DFT results

Hf5N10Y4 (No. 8) / r2SCAN / unit cell volume: 512.6 Å³ / number of atoms in the cell: 38
Cs2Ni3S4 (Fmmm) / r2SCAN / cell volume: 883.8 Å³ / number of atoms in the cell: 36 / volume per atom: 24.55 Å³
Ra4Sn (No. 125) / r2SCAN / unit cell volume: 628.2 Å³ / number of formula units Z: 2
O11P2Si3 (No. 2) / r2SCAN+rVV10 / volume of the conventional unit cell: 429.4 Å³ / number of formula units Z: 2
CuIn4MnSe8 (No. 160) / r2SCAN / cell volume (hexagonal axes): 1038 Å³ / number of formula units Z: 3 / volume per atom: 24.72 Å³
fct iron platinum / PBE / cell volume V: 27.99 Å³ / number of formula units Z: 1
FeGaSnZr6 (No. 174) / GAM / volume of the unit cell (Z = 1): 186.9 Å³ / volume per atom: 20.76 Å³
AgHSZn (No. 166) / MS0 / unit cell volume (hexagonal axes): 372.7 Å³ / number of atoms in the cell: 24
SiO2 (silica) (No. 9) / PBE / cell volume: 379.3 Å³ / number of formula units Z: 8
NaMgH3 (sodium magnesium hydride) (No. 62) / r2SCAN / unit cell volume (Z = 4): 219.6 Å³
Al6BTa10 (No. 162) / r2SCAN / cell volume (Z = 1): 276.9 Å³
H2MoO6Pb (No. 148) / PBE / volume of the unit cell (hexagonal axes, 30 atoms): 290.9 Å³
LiPtTaZn (No. 216) / PBEsol / volume of the unit cell: 227.8 Å³ / number of atoms in the cell: 16
B19′ NiTi / PBEsol / unit cell volume: 52.99 Å³ / number of formula units Z: 2
Cu5Y (No. 216) / PET-OMat-S (machine-learned potential) / cell volume V (24 atoms): 346.7 Å³
Hf2ZnIn (P4/mmm) / LDA / volume of the conventional unit cell: 73.45 Å³ / number of atoms in the cell: 4 / volume per atom: 18.36 Å³